MnCo2CuN [P4/mmm] by r2SCAN => unit-cell volume (Z = 1) 54.10 Å³, volume per atom 10.82 Å³